Simulation summary

formula	symmetry	theory	remark	bulk/shear modulus ratio	longitudinal sound velocity [km/s]	transverse sound velocity [km/s]	Debye velocity [km/s]	Debye temp. [K]	lower limit of lattice thermal conductivity [W/(m·K)]
NaAuSn	Pnma	r²SCAN	metallic, and in good metals electrons carry most of the heat	2.67	3.08	1.54	1.73	180	0.42
Ni4B2S6O25	P-3	r²SCAN+U	-	1.40	6.25	3.78	4.18	559	1.6
EuCl2	Pnma	r²SCAN+rVV10	-	2.41	3.61	1.87	2.09	214	0.48
ZrCr3	R-3m	r²SCAN	metallic, and in good metals electrons carry most of the heat	1.49	5.04	3.00	3.32	390	0.95
Ca3MoO6	P21/c	r²SCAN	-	1.93	7.37	4.08	4.54	578	1.6
Pt2CuAg	R-3m	r²SCAN	metallic, and in good metals electrons carry most of the heat	2.92	4.26	2.07	2.32	282	0.77
BaSrMnO4	I4mm	r²SCAN+U	-	1.76	5.92	3.37	3.74	465	1.2
HfZrSi2	Pmn21	r²SCAN	metallic, and in good metals electrons carry most of the heat	1.52	6.08	3.60	3.98	459	1.1
ScCo4Ge6	I-42m	r²SCAN	metallic, and in good metals electrons carry most of the heat	2.25	5.65	2.99	3.34	407	1.1
Ag2Hg2Te3O12	P21/c	r²SCAN	-	2.53	3.88	1.97	2.21	274	0.75
Rb3TaS4	Pnma	r²SCAN+rVV10	-	2.28	2.93	1.54	1.72	162	0.34
HfTaP	Pnma	r²SCAN	metallic, and in good metals electrons carry most of the heat	1.79	5.13	2.90	3.23	377	0.93
Ti5NbIn6	Immm	r²SCAN	metallic, and in good metals electrons carry most of the heat	1.68	4.94	2.84	3.16	351	0.82
Ca2MnN3	C2/c	r²SCAN	-	2.11	6.73	3.63	4.05	508	1.4
Ba4As3	I-43d	r²SCAN+rVV10	metallic, and in good metals electrons carry most of the heat	2.32	3.23	1.69	1.89	172	0.35
MgZn2Mn3O8	P1	r²SCAN+U	-	2.26	6.80	3.59	4.01	547	1.6